According to SCAN+rVV10, triclinic C12H16Cl2AgN4O8 (P-1, #2) has a unit-cell volume of 406.3 Å³ and a number of formula units Z of 1.
According to PBEsol, tetragonal Fe6GeSi (P4/mmm, #123) has a unit-cell volume of 90.00 Å³, a number of formula units Z of 1 and a volume per atom of 11.25 Å³.
At the r2SCAN level, trigonal indium gallium nitride (InGa5N4) (P3m1, #156) shows a unit cell volume of 1078 Å³ and a number of formula units Z of 8.
According to PBE, rhombohedral strontium gallium phosphide (SrGa2P2) (R-3m, #166) has a unit cell volume (hexagonal axes, Z = 3) of 343.5 Å³.
According to r²SCAN+rVV10, EuPb3 (Pm-3m) has a unit cell volume of 117.0 Å³, a number of formula units Z of 1 and a volume per atom of 29.24 Å³.
According to r²SCAN+rVV10, trigonal BiInTeO6 (P312, #149) has a conventional cell volume of 123.1 Å³ and a number of atoms in the cell of 9.
At the r2SCAN level, monoclinic ScBe2CN (C2/m, #12) shows a cell volume (20 atoms) of 173.0 Å³ and a volume per atom of 8.650 Å³.
According to PBE, monoclinic Pb7S6Se (C2/m, #12) has a unit cell volume of 770.7 Å³, a number of formula units Z of 2 and a volume per atom of 27.53 Å³.
According to GFN1-xTB (tight binding), rhombohedral ordered Ge0.125Si0.875 (R3, #146) has a unit cell volume (hexagonal axes) of 491.8 Å³ and a number of atoms in the cell of 24.
According to PET-OMAD-S (machine-learned potential), rock salt CaS (Fm-3m, #225) has a volume of the conventional unit cell (8 atoms) of 178.7 Å³ and a volume per atom of 22.34 Å³.
At the r²SCAN+U level, tetragonal cesium neptunium fluoride (Cs2NpF8) (I4/mmm, #139) shows a unit cell volume (Z = 2) of 557.5 Å³ and a volume per atom of 25.34 Å³.
At the r²SCAN+rVV10 level, tetragonal Sr2La4Sb3O2 (I4/mmm, #139) shows a cell volume of 633.8 Å³ and a number of atoms in the cell of 22.
At the LDA level, hexagonal barium gold copper phosphide (Ba2AuCuP2) (P-6m2, #187) shows a unit cell volume (Z = 1) of 139.5 Å³.
According to PBEsol, trigonal Hf2ZrCN2 (P-3m1, #164) has a cell volume V (Z = 1) of 70.77 Å³.
According to SevenNet-l3i5 (machine-learned potential), rhombohedral intermetallic Ag5In (R32, #155) has a unit cell volume (hexagonal axes, 18 atoms) of 336.8 Å³.
At the r2SCAN level, cubic intermetallic TiNbRu2 (Fm-3m, #225) shows a unit cell volume (16 atoms) of 242.1 Å³.
At the PBEsol level, rhombohedral CaZnSbH (R-3m, #166) shows a unit cell volume (hexagonal axes, 24 atoms) of 486.8 Å³ and a volume per atom of 20.28 Å³.
According to HSE06, Cs2InAlO4 (C2221) has a volume of the unit cell (32 atoms) of 617.6 Å³.
According to r2SCAN, hexagonal lutetium indium oxide (LuInO3) (P63cm, #185) has a unit cell volume of 407.7 Å³ and a number of formula units Z of 6.
At the r2SCAN level, Li2CrTi9N12 (Cmmm) shows a unit cell volume (48 atoms) of 445.0 Å³.
At the HSE06+D3 level, rhombohedral SeF6 (R-3, #148) shows a unit cell volume (hexagonal axes) of 307.9 Å³ and a number of formula units Z of 3.
According to rigid-ion Morse (force field), tetragonal magnesium zinc oxide (MgZn2O3) (I-4m2, #119) has a cell volume of 141.7 Å³ and a number of atoms in the cell of 12.
According to PET-MAD-S 1.6 (machine-learned potential), tetragonal lithium silver bromide (Li4AgBr5) (I4/mmm, #139) has a volume of the unit cell of 432.0 Å³, a number of formula units Z of 2 and a volume per atom of 21.60 Å³.
At the PBEsol level, tetragonal barium lanthanum titanium oxide (BaLaTi2O6) (P4/mmm, #123) shows a unit cell volume of 123.0 Å³ and a number of formula units Z of 1.